Calculated properties

Crystal & Symmetry & measured & Functional & Result \\
\hline
Mn7SiO12 & I41/acd & - & r²SCAN+U & calculated least direct gap 0.57 eV \\
Pd$_{2}$Se$_{3}$ & No. 59 & - & HSE & calculated least direct gap 1.02 eV; calculated band gap with spin-orbit coupling 0.88 eV \\
CsUI$_{6}$ & No. 148 & - & HSE & calculated least direct gap 1.89 eV \\
RhSiTe & Pbca & - & HSEsol & calculated least direct gap 0.81 eV; calculated band gap with spin-orbit coupling 0.64 eV; density 7.86 g/cm³; energy above competing phases -37 meV/atom \\
AlCl₄ & C2/m, No. 12 & - & r²SCAN+rVV10 & calculated least direct gap 2.85 eV \\
CsBeMnS$_{3}$ & No. 63 & - & HSE & calculated least direct gap 1.19 eV \\
Rb$_{4}$Hf$_{5}$O$_{12}$ & No. 164 & - & r²SCAN & calculated least direct gap 4.23 eV; calculated band gap with spin-orbit coupling 4.22 eV \\
LiMoO$_{2}$ & No. 12 & - & HSE & calculated least direct gap 2.98 eV \\
FeTiSbO6 & P42nm & - & r²SCAN+U+rVV10 & calculated least direct gap 2.17 eV \\
NaBaAsO$_{4}$ & No. 156 & - & HSE & calculated least direct gap 5.59 eV; calculated band gap with spin-orbit coupling 5.59 eV \\
Cs$_{2}$RbBAs$_{2}$ & No. 15 & - & r²SCAN+rVV10 & calculated least direct gap 1.84 eV \\
NiAs-type BaO & P63/mmc & BaO (NaCl type, Fm-3m): smallest direct gap 3.98 eV (single crystal, 2 K, direct gap at X point); BaO (rocksalt, Fm-3m): band gap 4.0 eV & HSE & calculated least direct gap 3.84 eV; calculated band gap with spin-orbit coupling 3.80 eV \\